First-principles data

Cu2SrSb2O4Se2 [I4/mmm] by r2SCAN+rVV10 → DOS(E_F) (with SOC) 0.29 per eV per atom
Ni2CrS4 [Imma] by r²SCAN → net magnetization 0.30 Bohr magnetons per atom
tetragonal Ca4As2O (001)/cubic sodium chloride (100) interface by r2SCAN+rVV10 → work of separation 0.33 J/m^2, minimum distance across the interface d_min 2.97 Å, dipole-induced potential shift at the interface 0.27 eV
BaSiTeO6 [P-31c] by r²SCAN → ∂E_g/∂p 48.1 meV/GPa, calculated band gap volume deformation potential -5.31 eV, calculated a_V (lowest direct gap) -6.14 eV, B 110 GPa
C5H12Br3Cu2N [P-1] by r2SCAN+rVV10 → stiffness coefficient c45 0.6 GPa, stiffness coefficient c46 0.2 GPa, stiffness coefficient c56 -1.7 GPa
Mn2Hf [P63/mmc] by r²SCAN → mean on-site interatomic force constant (IFC) for Hf 153 N/m, mean on-site interatomic force constant (IFC) for Mn 144 N/m
MnNiRuSi [F-43m] by r²SCAN → lightness in the CIE L*a*b* color space 76, CIELAB a* -1, yellowness (b*) 5, CIELAB chroma C* 5
RuBaO4 [I41/a] by r²SCAN → V/N 16.7 A^3/atom
nevskite (BiSe), mobile electrons by r2SCAN+SOC (remark: The undoped crystal's own electrons and holes change the coefficient by 10 μV/K or more up to 10²⁰ per cm³ at 300 K, up to 10²⁰ at 600 K and up to 10²⁰ at 900 K, and the second set's often at heavier doping and lower temperature too. Those values hang on the overlap, and on giving electrons and holes the same relaxation time. r2SCAN can close a real gap. HSE06 gives these bands no gap) → Seebeck coefficient S at room temperature and doping concentration 1e+18 cm⁻³ -28 μV K⁻¹, Seebeck coefficient S at room temperature and doping concentration 1e+19 cm⁻³ -37 μV K⁻¹, Seebeck coefficient S at room temperature and doping concentration 1e+20 cm⁻³ -68 μV K⁻¹
K3CuNi2F9 [C2/m] by r2SCAN+U → conduction-band effective mass along b 1.9 m0, electron effective mass along [001] 5.4 m0
HgCs2Cl4 [Pnma] by HSEsol → calculated bandgap energy 4.36 eV
TaBa2O3N [Immm] by r2SCAN shifted to the HSE06 gap → static refractive index n(0) 2.29, electronic contribution to the dielectric constant 5.25, optical constant n at 589 nm 2.42, double refraction at long wavelengths 0.295, birefringence (λ = 589 nm) 0.533, direct optical absorption onset E_onset at 1 μm⁻¹ 1.91 eV
MgKAs [P4/nmm] by r2SCAN+rVV10 shifted to the HSE06 gap → static refractive index n(0) 2.52, electronic contribution to the dielectric constant 6.35, optical constant n at 589 nm 2.89, double refraction at long wavelengths 0.042, birefringence (λ = 589 nm) 0.154, direct optical absorption onset E_onset at 1 μm⁻¹ 2.10 eV
Al4ScLa [R-3m] by r²SCAN → interband contribution to ε_2 at 0.5 eV 65, interband contribution to ε_2 at 0.75 eV 50, interband contribution to ε_2 at 1 eV 45, interband contribution to ε_2 at 1.25 eV 37, interband contribution to ε_2 at 1.5 eV 37, interband contribution to ε_2 at 2 eV 29
GaCd2Pt3 [R-3m] by r²SCAN → DOS(E_F) (with SOC) 0.23 per eV per atom
HfZr4TiN6 [P4mm] by HSE → electronic DOS in a window of about ±0.4 eV centered on the Fermi energy 0.298 states/eV per atom
TiNp2K2S6 [C2/m] by r2SCAN+rVV10 → net magnetization 0.73 Bohr magnetons per atom
V2CoSi [Ama2] by r2SCAN+SOC → orbital moment μ_L of Co for spins parallel to the a axis 0.029 Bohr magnetons
TiK2O3 [Cmcm], Ba_K defect, under the most favorable growth conditions for the defect by r2SCAN with HSE06 band edges (remark: further charges may be stable) → E_f(q = +1, E_F = E_VBM) -3.50 eV
MgNb2O6 [C2/m] by MACE-MPA-0 (machine-learned potential) → lowest zone-center optical phonon frequency (negative if imaginary) -98.26 cm⁻¹
ZrCu2S3 [P21/m] by r2SCAN+rVV10 → layer thickness z_max − z_min from atomic coordinates 3.17 Å, basal spacing of the crystal 5.75 Å, nearest atom-pair distance across the interlayer gap 3.55 Å
P42/mnm MgF2(101) on P21/c La2Si2O7(001) by r2SCAN+rVV10 with HSE06 band edges → VBM of the film relative to the substrate -2.38 eV, CBM of the film relative to the substrate 0.308 eV
C2H10Li2N2O8S2 [C2/c] by r2SCAN+rVV10 → stiffness coefficient c46 -4.3 GPa
ZnNiCa4 [C2/c] by r²SCAN → mean Ca Bader volume 19.8 Å³, mean Ni Bader volume 40.2 Å³, mean Zn Bader volume 56.1 Å³
CuK2Cs4Si2O8 [P42/mnm], 300 K by r²SCAN → κ_L along a 0.93 W m⁻¹ K⁻¹, κ_L along b 0.93 W m⁻¹ K⁻¹, lattice thermal conductivity along [001] 1.0 W m⁻¹ K⁻¹
Cd2ThBa2Sb4 [C2/m] by r2SCAN+rVV10 → formation energy -0.95 eV per atom
Cd2Ge2As3P [C2] by HSE06+SOC → equilibrium electron-hole pair density of the undoped crystal at 600 K 1.5e+15 cm^-3, equilibrium electron-hole pair density of the undoped crystal at 900 K 5.3e+16 cm^-3
Hg0.25Cd0.5625Mg0.1875S0.6875Se0.3125/Zn0.0625Mg0.9375S0.25Se0.75 heterojunction on a (001) MgS0.125Se0.875 substrate by HSE06+SOC → CBM of the second layer relative to the first layer 1.338 eV, VBM of the first layer relative to the second layer 0.474 eV, calculated energy gap of the first layer 1.671 eV, calculated energy gap of the second layer 3.483 eV
CaCm2Te4 [P2/m] by r2SCAN+rVV10 shifted to the HSE06 gap → static refractive index n(0) 2.82, electronic contribution to the dielectric constant 7.96, optical constant n at 589 nm 3.52, double refraction at long wavelengths 0.184, birefringence (λ = 589 nm) 0.533, direct optical absorption onset E_onset at 1 μm⁻¹ 1.96 eV
Zn2Cu4NiMg [P4/mmm] by r²SCAN → interband contribution to ε_2 at 0.5 eV 75, interband contribution to ε_2 at 0.75 eV 29, interband contribution to ε_2 at 1 eV 15, interband contribution to ε_2 at 1.25 eV 12, interband contribution to ε_2 at 1.5 eV 16, interband contribution to ε_2 at 2 eV 14
CoLaO3 [Pnma], (100) face, top layer O, then LaCoO by r²SCAN → change in distance of the outermost O atoms from the slab midplane on relaxation -0.23 Å
Ba2AlTe4 [P21/m], electrons by HSE06+SOC → Seebeck coefficient S at room temperature and doping concentration 1e+18 cm⁻³ 19 μV K⁻¹, Seebeck coefficient S at room temperature and doping concentration 1e+19 cm⁻³ 20 μV K⁻¹, Seebeck coefficient S at room temperature and doping concentration 1e+20 cm⁻³ -18 μV K⁻¹, Seebeck coefficient S at room temperature and doping concentration 1e+21 cm⁻³ 6 μV K⁻¹